Formula	Case	Method	ρ$_{ph}$(300 K) in the ab plane [uOhm cm]	Phonon resistivity ρ$_{ph}$ parallel to c at T = 300 K [uOhm cm]	Electron-phonon coupling constant λ	Electron mean free path (EMFP) at 300 K [nm]
NiAs-type CuSn	uniaxial [0001] strain of +1%	PBEsol	5.091	6.822	0.324	16.73